DFT results

| formula | symmetry | method | result |
|---|---|---|---|
| C$_2$H$_3$KS$_3$ | P2$_1$/c, #14 | r2SCAN+rVV10 | distance between the nearest carbon and hydrogen atoms 1.09 angstrom; distance between the nearest carbon and sulfur atoms 1.68 angstrom; distance between the nearest potassium and sulfur atoms 3.23 angstrom |
| C$_6$H$_{12}$O$_{14}$P$_2$Zn | P$\bar{1}$, #2 | r2SCAN+rVV10 | distance between the nearest hydrogen and oxygen atoms 0.97 angstrom; distance between the nearest hydrogen and carbon atoms 1.08 angstrom; distance between the nearest carbon and oxygen atoms 1.23 angstrom; shortest C–C distance 1.33 angstrom; distance between the nearest phosphorus and oxygen atoms 1.48 angstrom; distance between the nearest zinc and oxygen atoms 2.02 angstrom |
| ZnTi$_2$N MAX phase | - | r2SCAN meta-GGA | distance between the nearest titanium and nitrogen atoms 2.07 angstrom; distance between the nearest titanium and zinc atoms 2.80 angstrom |
| La2Cu4ZnGa3 | P-4m2 | r2SCAN meta-GGA | distance between the nearest copper and gallium atoms 2.43 angstrom; distance between the nearest copper and zinc atoms 2.48 angstrom; distance between the nearest lanthanum and copper atoms 3.23 angstrom |